LiAgIn2Te4 (No. 82) by PBEsol => unit cell volume (16 atoms) 522.4 Å³
Rh3PtGa4 (No. 139) by r2SCAN => unit cell volume 222.1 Å³, number of atoms in the cell 16, volume per atom 13.88 Å³
FePt3Ga (C2/c) by PBEsol => unit cell volume 285.2 Å³, number of formula units Z 4
LuRuIrGa2 (No. 119) by r2SCAN+SOC => volume of the unit cell (10 atoms) 174.0 Å³, volume per atom 17.40 Å³
Cd6S5Se (R3m) by Stillinger-Weber (force field) => volume of the conventional unit cell (hexagonal axes, 36 atoms) 910.5 Å³, volume per atom 25.29 Å³
tin(IV) selenide (SnSe2) (No. 205) by LDA => unit-cell volume 332.0 Å³, number of atoms in the cell 12
Sc2Hf5ZrN2 (No. 38) by PBE => cell volume V 373.0 Å³, number of formula units Z 2
TaNbC2 (Pm) by PET-OMAD-S (machine-learned potential) => unit cell volume 143.8 Å³, number of atoms in the cell 12
W3Ag (No. 221) by r2SCAN => unit cell volume 63.54 Å³, number of formula units Z 1
In4GaAlSb6 (No. 6) by PBE => conventional cell volume (12 atoms) 411.4 Å³
Zn2GaIn3O8 (No. 166) by PBEsol => unit-cell volume (hexagonal axes) 510.5 Å³, number of atoms in the cell 42, volume per atom 12.15 Å³
NaPu3Cl8 (R-3m) by r2SCAN+rVV10 => volume of the conventional unit cell (hexagonal axes, 36 atoms) 934.2 Å³